Computed values

- MoAs2 (C2/m, #12), +2% biaxial strain in the (010) plane, other dimensions held: r2SCAN meta-GGA mean density of states in a window of roughly ±0.2 eV centred on E_F 0.350 states/eV per atom, strain energy E_s 15.18 meV per atom, average in-plane stress (tensile positive) 6.901 GPa
- YScAu2Sn2 (P3m1, #156): rev-vdW-DF2 ΔE_f -0.80 eV per atom
- Y6IrIn2 (Amm2, #38): r2SCAN meta-GGA number of electrons in occupied 5p states per In atom 2.6, centre of gravity of the occupied In 5p states with respect to the Fermi energy -1.51 eV
- CuAl2O4 (I41/amd, #141), Na dopant on an Al site, 1 in 8: MACE-MPA-0 (machine-learned potential) ΔE_sub 6.21 eV
- C30H26MnN4O4S2 (P-1, #2): r2SCAN+rVV10 separation of the two highest valence bands in the VBM spin channel 0.66 eV, energy separation between the spin-up and spin-down valence-band maxima 0.77 eV
- PdRh3Ni4As2P2 (Amm2): r2SCAN meta-GGA V/N 12.7 Å³ per atom
- Co3Ni12Pt (P4/mmm, #123): r2SCAN meta-GGA calculated SOC-corrected band gap 0.00 eV
- Ag2SiO3 (Cmc21), (100) surface: r2SCAN meta-GGA surface ionization potential 5.93 eV
- BiAsS3 (Pnma, #62), (100) slab, outermost layer S, subsurface As (out of AsS), S, S (out of AsS) and 2 Bi, from the bulk band edges: r2SCAN+rVV10 CBM depth below vacuum 5.03 eV
- Rb2K2ZnP2 (R-3m, #166): r2SCAN+rVV10 shortest Zn–P bond length 2.19 Å, shortest K–P bond length 3.39 Å, shortest Rb–P bond length 3.41 Å
- MgIn2Se4 (R-3m, #166): HSE06+SOC intrinsic a-axis thermopower at 900 K -533 μV/K, Seebeck coefficient S_c of the undoped material at 900 K -690 μV/K
- C26H40O2 (P-1, #2): r2SCAN+rVV10 shifted to the HSE06 gap refractive index at 589 nm in a direction 41° from the b axis 1.59, n(589 nm) at 45° from the a axis 1.81, refractive index at 37° from [001] at a wavelength of 589 nm 1.86